r2SCAN gives Cr2PdAu8 (Immm) a formation energy relative to the convex hull of 73 meV per atom, an atomization energy per atom of 3.52 eV atom⁻¹, a DOS at the Fermi level of 0.29 per eV per atom, a Sommerfeld parameter γ from the bare DOS at EF of 7.6 mJ/(mol K²), a mass density of 15.44 g/cm3 and a ΔHf (incl. SOC) of -0.027 eV atom⁻¹.
PBEsol+DMFT predicts that BaV₂PbO₆ (P4/mmm) has a γ of 17.63 mJ/(mol K²).
r2SCAN predicts that La₂Ni₂Sn (P4/mbm) has a formation energy relative to the convex hull of 68 meV per atom, an atomization energy per atom of 4.59 eV atom⁻¹, a DOS at the Fermi level of 0.61 per eV per atom, a Sommerfeld parameter γ from the bare DOS at EF of 7.20 mJ/(mol K²), a mass density of 7.60 g/cm3 and a ΔHf (incl. SOC) of -0.510 eV atom⁻¹.
r2SCAN+rVV10 predicts that PdB₂S₄O₁₆ (P1̄) has a phonon entropy Sph(50 K) of 37 J/(mol K), a phonon entropy Sph(100 K) of 99 J/(mol K), a phonon entropy Sph(200 K) of 223 J/(mol K), a phonon entropy Sph(298 K) of 338 J/(mol K), a phonon entropy Sph(600 K) of 621 J/(mol K) and a phonon entropy Sph(1000 K) of 879 J/(mol K).
r2SCAN predicts that Ni12GeB5 (Immm) has a formation energy relative to the convex hull of 35 meV per atom, an atomization energy per atom of 5.29 eV atom⁻¹, a DOS at the Fermi level of 0.51 per eV per atom, a Sommerfeld parameter γ from the bare DOS at EF of 21.8 mJ/(mol K²) and a mass density of 8.35 g/cm3.
r2SCAN predicts that Sr₅Al₅Sn (P6̄m2) has a formation energy relative to the convex hull of 2 meV per atom, an atomization energy per atom of 3.16 eV atom⁻¹, a DOS at the Fermi level of 0.35 per eV per atom, a Sommerfeld parameter γ from the bare DOS at EF of 8.9 mJ/(mol K²), a mass density of 3.61 g/cm3 and a ΔHf (incl. SOC) of -0.419 eV atom⁻¹.
r2SCAN+rVV10 predicts that Ca₃Se₂S (P3̄m1) has an isochoric heat capacity CV at T = 50 K of 36.0 J/(mol K), an isochoric heat capacity CV at T = 100 K of 92.4 J/(mol K), an isochoric heat capacity CV at T = 200 K of 130.8 J/(mol K), an isochoric heat capacity CV at T = 298 K of 141.0 J/(mol K), an isochoric heat capacity CV at T = 600 K of 147.6 J/(mol K) and an isochoric heat capacity CV at T = 1000 K of 148.8 J/(mol K).
r2SCAN gives NpPt5Si (P4/mmm) a formation energy relative to the convex hull of 0.0 meV per atom, an atomization energy per atom of 6.19 eV atom⁻¹, a DOS at the Fermi level of 0.41 per eV per atom, a Sommerfeld parameter γ from the bare DOS at EF of 6.72 mJ/(mol K²) and a mass density of 17.47 g/cm3.
r2SCAN gives ScCoBN (P4/nmm) a formation energy relative to the convex hull of 75 meV per atom, an atomization energy per atom of 6.09 eV atom⁻¹, a DOS at the Fermi level of 0.25 per eV per atom, a Sommerfeld parameter γ from the bare DOS at EF of 2.36 mJ/(mol K²) and a mass density of 5.39 g/cm3.
r2SCAN predicts that Cu₂ZnSnSeS₃ (P1) has an isochoric heat capacity CV at T = 50 K of 60.8 J/(mol K), an isochoric heat capacity CV at T = 100 K of 117.6 J/(mol K), an isochoric heat capacity CV at T = 200 K of 168.8 J/(mol K), an isochoric heat capacity CV at T = 298 K of 184.0 J/(mol K), an isochoric heat capacity CV at T = 600 K of 195.2 J/(mol K) and an isochoric heat capacity CV at T = 1000 K of 198.4 J/(mol K).
r2SCAN predicts that Y3Mg2TiS8 (R-3m) has an isochoric heat capacity CV at T = 50 K of 64 J/(mol K), an isochoric heat capacity CV at T = 100 K of 176 J/(mol K), an isochoric heat capacity CV at T = 200 K of 284 J/(mol K), an isochoric heat capacity CV at T = 298 K of 316 J/(mol K), an isochoric heat capacity CV at T = 600 K of 340 J/(mol K) and an isochoric heat capacity CV at T = 1000 K of 346 J/(mol K).
PBEsol+DMFT predicts that Mn₅B₂ (C2/c) (+3% uniaxial strain along [010], other dimensions held) has a γ of 41.419 mJ/(mol K²).